First-principles data

formula  theory  remark  minimum thermal conductivity at 300 K (Cahill-Pohl model) [W/mK]  Cahill-Pohl lower limit to the thermal conductivity at high T [W/mK]  longitudinal elastic wave speed [km s⁻¹]  shear wave speed [km s⁻¹]
amorphous Ga–In–Se (13 at.% Ga, 8 at.% In and 79 at.% Se)  r2SCAN+rVV10  a learned potential made the glass; its conductivities tend to be high  0.29  0.29  2.38  1.29